Calculated properties

BiCdO2Br (space group P21/m) | r2SCAN+D4 | ΔH$_{f}$ -1.3 eV per atom